DFT results

formula & method & result \\
\hline
PtTeSe/HfSe2 bilayer & r2SCAN+rVV10 & binding energy 14.3 meV/Å²; spacing 3.40 Å; interface dipole 0.0254 eV \\
MoS2 on BiOI & r2SCAN+rVV10 & binding energy 14.10 meV/Å²; spacing 3.587 Å; interface dipole 0.078 eV \\
MoTeS/MoSe2 bilayer & r2SCAN+rVV10 & binding energy 17.63 meV/Å²; spacing 3.416 Å; interface dipole 0.091 eV \\
GeBi2Te4 on MoSeTe & r2SCAN+rVV10 & binding energy 15.76 meV/Å²; spacing 3.84 Å \\
Mg(OH)2/GaGeTe bilayer & r2SCAN+rVV10 & binding energy 12.3 meV/Å²; spacing 2.66 Å; interface dipole -0.139 eV \\
PbI2 on GaSe & r2SCAN+rVV10 & binding energy 9.81 meV/Å²; spacing 3.67 Å; interface dipole -0.024 eV \\
PbFI/Bi2Te3 bilayer & r2SCAN+rVV10 & binding energy 11.18 meV/Å²; spacing 3.72 Å \\
HfSSe/MoxW1−xTe2 (x = 0.75) bilayer & r2SCAN+rVV10 & binding energy 15.7 meV/Å²; spacing 3.67 Å; interface dipole 0.138 eV \\
PdS2/ZrSeS bilayer & r2SCAN+rVV10 & binding energy 14.61 meV/Å²; spacing 3.16 Å; interface dipole -0.124 eV \\
PbI2/HfNCl bilayer & r2SCAN+rVV10 & binding energy 9.81 meV/Å²; spacing 3.52 Å; interface dipole 0.039 eV \\
GaTe/MoSTe bilayer & r2SCAN+rVV10 & binding energy 14.28 meV/Å²; spacing 3.922 Å; interface dipole 0.034 eV \\
WSeS/WS2 bilayer & r2SCAN+rVV10 & binding energy 17.81 meV/Å²; spacing 3.409 Å; interface dipole 0.008 eV \\